First-principles data

Calculations on cubic Laves phase YPt2 with DFT-r2SCAN yield a volume of the conventional unit cell (Z = 8) of 449.8 Å³.
With DFT-r2SCAN, we obtain for ScIn2GaO6 (R3) a cell volume V (hexagonal axes) of 348.1 Å³ and a number of formula units Z of 3.
With r2SCAN+rVV10, we obtain for InAsTe3 (P21/m) a volume of the unit cell of 300.9 Å³ and a number of atoms in the cell of 10.
With DFT-HSE06, we obtain for W3Al4 (I4/mmm) a unit-cell volume (Z = 2) of 213.7 Å³.
With r2SCAN+rVV10, we obtain for AuSiP (R3m) a cell volume V (hexagonal axes) of 180.5 Å³ and a number of atoms in the cell of 9.
Calculations on HgGa4As4S (R3m) with MACE-MPA-0 (machine-learned potential) yield a volume of the conventional unit cell (hexagonal axes) of 731.6 Å³ and a number of atoms in the cell of 30.
Calculations on CsLiCoF4 (P4/mmm) with PET-OMat-S (machine-learned potential) (remark: not the ground state) yield a unit cell volume (Z = 1) of 120.1 Å³ and a volume per atom of 17.15 Å³.
With DFT-r2SCAN, we obtain for ScHfNiC3 (P4/nmm) a unit cell volume of 131.4 Å³ and a number of formula units Z of 2.